DFT results

[r2SCAN+U] LaCr4Am3O12 (space group Pm, monoclinic): volume of the unit cell (Z = 1) = 230.6 Å³
[r2SCAN] La12Fe6Ga (space group Im-3, cubic): conventional cell volume = 1076 Å³, number of formula units Z = 2, volume per atom = 28.31 Å³
[r2SCAN] Mo (space group Im-3m): unit cell volume = 31.39 Å³, number of atoms in the cell = 2
[r2SCAN] HfSiC2 (space group P3m1): unit cell volume (12 atoms) = 156.1 Å³